Computed values

ScCo2As2 [P4/nmm] was studied in r²SCAN, where its EFG V$_{zz}$ (Sc) equals -0.01 ×10²¹ V/m². Mn2Rh9Cu [P4/mmm] was studied in r²SCAN, where its EFG V$_{zz}$ (Mn) equals -0.61 ×10²¹ V/m², its Mn quadrupolar asymmetry parameter η$_{Q}$ equals 0.14, its Mn NQCC (absolute value) equals 4.89 MHz, its highest Mn NQR frequency equals 1.46 MHz, its EFG V$_{zz}$ (Cu) equals 0.09 ×10²¹ V/m² and its Cu quadrupolar asymmetry parameter η$_{Q}$ equals 0.33. Within r²SCAN, Ni$_{3}$AuGa$_{2}$ [P4/mmm] is found to have an EFG V$_{zz}$ (Ga) of 0.49 ×10²¹ V/m², a Ga quadrupolar asymmetry parameter η$_{Q}$ of 0.00, a Ga NQCC (absolute value) of 2.04 MHz and a highest Ga NQR frequency of 1.02 MHz. Within r2SCAN+rVV10, CoPtS$_{4}$ [P2/m] is found to have an EFG V$_{zz}$ (Co) of 2.78 ×10²¹ V/m², a Co quadrupolar asymmetry parameter η$_{Q}$ of 0.51, a Co NQCC (absolute value) of 28.3 MHz and a highest Co NQR frequency of 5.90 MHz. Within r²SCAN, Sc$_{4}$Co$_{2}$IrCu [R$\bar{3}$m] is found to have an EFG V$_{zz}$ (Co) of -0.82 ×10²¹ V/m², a Co quadrupolar asymmetry parameter η$_{Q}$ of 0.26, a Co NQCC (absolute value) of 8.28 MHz, a highest Co NQR frequency of 1.76 MHz, an EFG V$_{zz}$ (Cu) of -0.80 ×10²¹ V/m² and a Cu quadrupolar asymmetry parameter η$_{Q}$ of 0.29. Within r²SCAN, LaMg$_{3}$Ge$_{2}$ [C2/m] is found to have an EFG V$_{zz}$ (La) of 4.47 ×10²¹ V/m², a La quadrupolar asymmetry parameter η$_{Q}$ of 0.19, a La NQCC (absolute value) of 22.3 MHz and a highest La NQR frequency of 4.75 MHz. BaSrPdSi3 [Fmmm] was studied in r²SCAN, where its EFG V$_{zz}$ (Ba) equals -7.33 ×10²¹ V/m², its Ba quadrupolar asymmetry parameter η$_{Q}$ equals 0.06, its Ba NQCC (absolute value) equals 41.8 MHz, its highest Ba NQR frequency equals 20.9 MHz, its EFG V$_{zz}$ (Sr) equals -3.88 ×10²¹ V/m² and its Sr quadrupolar asymmetry parameter η$_{Q}$ equals 0.06. MnFe$_{2}$Pd$_{5}$ [Pbam] was studied in r²SCAN, where its EFG V$_{zz}$ (Mn) equals 1.94 ×10²¹ V/m², its Mn quadrupolar asymmetry parameter η$_{Q}$ equals 0.49, its Mn NQCC (absolute value) equals 15.5 MHz, its highest Mn NQR frequency equals 4.45 MHz, its EFG V$_{zz}$ (Fe) equals 5.19 ×10²¹ V/m² and its Fe quadrupolar asymmetry parameter η$_{Q}$ equals 0.31. MnP-type PdSn was studied in r²SCAN, where its EFG V$_{zz}$ (Sn) equals 7.68 ×10²¹ V/m² and its Sn quadrupolar asymmetry parameter η$_{Q}$ equals 0.79. Ba$_{2}$Ag$_{2}$Au$_{4}$Al [I4/mmm] was studied in r²SCAN, where its EFG V$_{zz}$ (Al) equals 0.75 ×10²¹ V/m², its Al quadrupolar asymmetry parameter η$_{Q}$ equals 0.00, its Al NQCC (absolute value) equals 2.67 MHz and its highest Al NQR frequency equals 0.800 MHz. Ti$_{2}$NH [P3m1] was studied in r²SCAN, where its EFG V$_{zz}$ (N) equals 0.08 ×10²¹ V/m², its N quadrupolar asymmetry parameter η$_{Q}$ equals 0.00, its N NQCC (absolute value) equals 0.038 MHz, its highest N NQR frequency equals 0.029 MHz, its EFG V$_{zz}$ (H) equals 0.34 ×10²¹ V/m² and its H quadrupolar asymmetry parameter η$_{Q}$ equals 0.00. Within r2SCAN+rVV10, SrPt4Bi12 [Im-3] is found to have an EFG V$_{zz}$ (Sr) of 0.00 ×10²¹ V/m², an EFG V$_{zz}$ (Bi) of 9.88 ×10²¹ V/m², a Bi quadrupolar asymmetry parameter η$_{Q}$ of 0.82, a Bi NQCC (absolute value) of 101 MHz and a highest Bi NQR frequency of 15.9 MHz. La5Al2Bi [I4/mcm] was studied in r²SCAN, where its EFG V$_{zz}$ (Al) equals 0.73 ×10²¹ V/m², its Al quadrupolar asymmetry parameter η$_{Q}$ equals 0.65, its Al NQCC (absolute value) equals 2.60 MHz, its highest Al NQR frequency equals 0.727 MHz, its EFG V$_{zz}$ (Bi) equals -0.72 ×10²¹ V/m² and its Bi quadrupolar asymmetry parameter η$_{Q}$ equals 0.00. ZrNbGe$_{2}$Sb$_{2}$ [P4mm] was studied in r²SCAN, where its EFG V$_{zz}$ (Zr) equals -2.39 ×10²¹ V/m², its Zr quadrupolar asymmetry parameter η$_{Q}$ equals 0.00, its Zr NQCC (absolute value) equals 10.2 MHz, its highest Zr NQR frequency equals 3.05 MHz, its EFG V$_{zz}$ (Nb) equals -5.93 ×10²¹ V/m² and its Nb quadrupolar asymmetry parameter η$_{Q}$ equals 0.00. Within r²SCAN, Nb$_{3}$Fe$_{5}$B$_{2}$ [P4/mbm] is found to have an EFG V$_{zz}$ (B) of -0.28 ×10²¹ V/m², a B quadrupolar asymmetry parameter η$_{Q}$ of 0.25, a B NQCC (absolute value) of 0.272 MHz and a highest B NQR frequency of 0.138 MHz. Ni$_{3}$GaGe$_{3}$ [R$\bar{3}$] was studied in r²SCAN, where its EFG V$_{zz}$ (Ni) equals -2.19 ×10²¹ V/m², its Ni quadrupolar asymmetry parameter η$_{Q}$ equals 0.64, its Ni NQCC (absolute value) equals 8.56 MHz, its highest Ni NQR frequency equals 4.56 MHz, its EFG V$_{zz}$ (Ga) equals 13.0 ×10²¹ V/m² and its Ga quadrupolar asymmetry parameter η$_{Q}$ equals 0.00. Ba3Ga2Al4 [C2/m] was studied in r²SCAN, where its EFG V$_{zz}$ (Ga) equals -1.83 ×10²¹ V/m², its Ga quadrupolar asymmetry parameter η$_{Q}$ equals 0.89, its Ga NQCC (absolute value) equals 7.55 MHz and its highest Ga NQR frequency equals 4.25 MHz. CaO$_{2}$ [Pna2$_{1}$] was studied in r²SCAN, where its EFG V$_{zz}$ (Ca) equals 1.07 ×10²¹ V/m², its Ca quadrupolar asymmetry parameter η$_{Q}$ equals 0.46, its Ca NQCC (absolute value) equals 1.06 MHz and its highest Ca NQR frequency equals 0.222 MHz. CaZn$_{3}$Si [Imma] was studied in r²SCAN, where its EFG V$_{zz}$ (Ca) equals 0.73 ×10²¹ V/m², its Ca quadrupolar asymmetry parameter η$_{Q}$ equals 0.15, its Ca NQCC (absolute value) equals 0.717 MHz, its highest Ca NQR frequency equals 0.153 MHz, its EFG V$_{zz}$ (Si) equals -1.17 ×10²¹ V/m² and its Si quadrupolar asymmetry parameter η$_{Q}$ equals 0.99. Within r²SCAN, CaCo$_{2}$Ga$_{2}$B [P4/mmm] is found to have an EFG V$_{zz}$ (Ca) of -1.68 ×10²¹ V/m², a Ca quadrupolar asymmetry parameter η$_{Q}$ of 0.00, a Ca NQCC (absolute value) of 1.66 MHz, a highest Ca NQR frequency of 0.355 MHz, an EFG V$_{zz}$ (Co) of 3.89 ×10²¹ V/m² and a Co quadrupolar asymmetry parameter η$_{Q}$ of 0.43. Within r²SCAN, Ag7Ga2Al2 [Imm2] is found to have an EFG V$_{zz}$ (Ga) of 4.37 ×10²¹ V/m², a Ga quadrupolar asymmetry parameter η$_{Q}$ of 0.86, a Ga NQCC (absolute value) of 18.1 MHz and a highest Ga NQR frequency of 10.1 MHz. Within r2SCAN+U, Na$_{2}$Mn$_{3}$Cl$_{8}$ [R$\bar{3}$m] is found to have an EFG V$_{zz}$ (Na) of -0.48 ×10²¹ V/m², a Na quadrupolar asymmetry parameter η$_{Q}$ of 0.00, a Na NQCC (absolute value) of 1.20 MHz, a highest Na NQR frequency of 0.600 MHz, an EFG V$_{zz}$ (Mn) of 0.98 ×10²¹ V/m² and a Mn quadrupolar asymmetry parameter η$_{Q}$ of 0.64. Ca$_{12}$Ag$_{6}$Ga [Im$\bar{3}$] was studied in r²SCAN, where its EFG V$_{zz}$ (Ga) equals 0.00 ×10²¹ V/m². Within r2SCAN+rVV10, BaBiBSe$_{4}$ [P2$_{1}$/m] is found to have an EFG V$_{zz}$ (Ba) of 5.55 ×10²¹ V/m², a Ba quadrupolar asymmetry parameter η$_{Q}$ of 0.25, a Ba NQCC (absolute value) of 31.7 MHz, a highest Ba NQR frequency of 16.0 MHz, an EFG V$_{zz}$ (Bi) of 23.0 ×10²¹ V/m² and a Bi quadrupolar asymmetry parameter η$_{Q}$ of 0.33. Ti$_{2}$MnIr$_{2}$AuAl$_{2}$ [P$\bar{4}$m2] was studied in r²SCAN, where its EFG V$_{zz}$ (Ti) equals -0.51 ×10²¹ V/m², its Ti quadrupolar asymmetry parameter η$_{Q}$ equals 0.22, its Ti NQCC (absolute value) equals 3.06 MHz, its highest Ti NQR frequency equals 0.651 MHz and its EFG V$_{zz}$ (Al) equals -0.64 ×10²¹ V/m². Within r²SCAN, ErMo$_{2}$SbO$_{9}$ [C2/c] is found to have an EFG V$_{zz}$ (Sb) of -39.8 ×10²¹ V/m², a Sb quadrupolar asymmetry parameter η$_{Q}$ of 0.06, a Sb NQCC (absolute value) of 523 MHz and a highest Sb NQR frequency of 157 MHz. MgRh$_{2}$Ga [P4/mmm] was studied in r²SCAN, where its EFG V$_{zz}$ (Ga) equals 2.96 ×10²¹ V/m², its Ga quadrupolar asymmetry parameter η$_{Q}$ equals 0.00, its Ga NQCC (absolute value) equals 12.2 MHz and its highest Ga NQR frequency equals 6.11 MHz. Bi3Ni18AsS16 [I4/mmm] was studied in r²SCAN, where its EFG V$_{zz}$ (As) equals 5.73 ×10²¹ V/m², its As quadrupolar asymmetry parameter η$_{Q}$ equals 0.00, its As NQCC (absolute value) equals 43.1 MHz and its highest As NQR frequency equals 21.6 MHz. Mg2CrNb2O8 [C2/c] was studied in r2SCAN+U, where its EFG V$_{zz}$ (Mg) equals 1.44 ×10²¹ V/m², its Mg quadrupolar asymmetry parameter η$_{Q}$ equals 0.53, its Mg NQCC (absolute value) equals 6.92 MHz, its highest Mg NQR frequency equals 1.98 MHz, its EFG V$_{zz}$ (Cr) equals 6.80 ×10²¹ V/m² and its Cr quadrupolar asymmetry parameter η$_{Q}$ equals 0.00. Within r²SCAN, KTeO2Br [P21/m] is found to have an EFG V$_{zz}$ (Br) of 9.58 ×10²¹ V/m², a Br quadrupolar asymmetry parameter η$_{Q}$ of 0.01, a Br NQCC (absolute value) of 71.5 MHz and a highest Br NQR frequency of 35.8 MHz. Within r²SCAN, Ra2RhNbO6 [Fm-3m] is found to have an EFG V$_{zz}$ (Ra) of 0.00 ×10²¹ V/m², an EFG V$_{zz}$ (Rh) of 0.00 ×10²¹ V/m², an EFG V$_{zz}$ (Nb) of 0.00 ×10²¹ V/m², an EFG V$_{zz}$ (O) of 8.99 ×10²¹ V/m², an O quadrupolar asymmetry parameter η$_{Q}$ of 0.00 and an O NQCC (absolute value) of 5.56 MHz. Within r2SCAN+rVV10, La$_{4}$PdTe$_{3}$ [Cmmm] is found to have an EFG V$_{zz}$ (Pd) of -14.5 ×10²¹ V/m², a Pd quadrupolar asymmetry parameter η$_{Q}$ of 0.24, a Pd NQCC (absolute value) of 231 MHz and a highest Pd NQR frequency of 68.4 MHz.